First-principles data

CdCu$_{3}$Sn$_{2}$O$_{8}$ (Imm2, #44) / GGA-PBEsol / volume of the unit cell: 340.2 Å³ / number of formula units Z: 2 / volume per atom: 12.15 Å³
Fr$_{2}$GeH$_{6}$ (R3m, #160) / r2SCAN meta-GGA / volume of the unit cell (hexagonal axes): 602.4 Å³ / number of formula units Z: 3
CdBe$_{7}$S$_{5}$Se$_{3}$ (P3m1, #156) / r2SCAN meta-GGA / volume of the unit cell (16 atoms): 266.5 Å³ / volume per atom: 16.65 Å³
CaAg$_{2}$Bi$_{2}$ (P4/nmm, #129) / r2SCAN+rVV10 / volume of the unit cell: 270.1 Å³ / number of atoms in the cell: 10